## Y2ScPt7P3 (I-4m2)
DFT (r2SCAN) results
cell volume V (26 atoms): 443.0 Å³

## RhCu$_{4}$ (I4/m, #87)
DFT (r2SCAN) results
volume of the unit cell: 120.1 Å³
number of atoms in the cell: 10